DFT results

Compound, Space group, Functional, Result
orthorhombic dicesium trisulfide, "Cmc21, #36", PBE, volume of the conventional unit cell 698.6 Å³; number of atoms in the cell 20
orthorhombic molybdenum monoboride, "Pmma, #51", r²SCAN, volume of the conventional unit cell (4 atoms) 45.40 Å³
rhombohedral As7B3Ga4, "R3m, #160", PBEsol, "volume of the conventional unit cell (hexagonal axes, Z = 3) 781.8 Å³"
ε-iron monosilicide, -, PBEsol, volume of the conventional unit cell (Z = 4) 85.53 Å³; volume per atom 10.69 Å³
cubic InMnPd2, "Fm-3m, #225", LDA, volume of the conventional unit cell (16 atoms) 242.6 Å³
rhombohedral dialuminum trisulfide, "R-3c, #167", r²SCAN+rVV10, volume of the conventional unit cell (hexagonal axes) 512.4 Å³; number of formula units Z 6
tetragonal LuS2Sc, "I41/amd, #141", r²SCAN, volume of the conventional unit cell 296.6 Å³; number of formula units Z 4
rhombohedral FeNi, "R-3m, #166", PBE, volume of the conventional unit cell (hexagonal axes) 67.94 Å³; number of atoms in the cell 6
monoclinic GaRb2Se6Tl, "Cm, #8", r²SCAN, volume of the conventional unit cell (Z = 2) 614.1 Å³
KInSi2O6, C2/c, PBEsol, volume of the conventional unit cell (Z = 4) 494.3 Å³
AlB2-type chromium diboride, -, SCAN, volume of the conventional unit cell 23.28 Å³; number of atoms in the cell 3
orthorhombic Na2Se2Zn, "Ibam, #72", PBEsol, volume of the conventional unit cell (20 atoms) 466.0 Å³